Computed values

Crystal  Symmetry  Theory  Result
iron titanium trioxide  No. 9  r2SCAN+U  unit cell volume 210.6 Å³; number of atoms in the cell 20; volume per atom 10.53 Å³
ZnMgNF  No. 156  PBEsol  unit cell volume (Z = 1) 54.24 Å³; volume per atom 13.56 Å³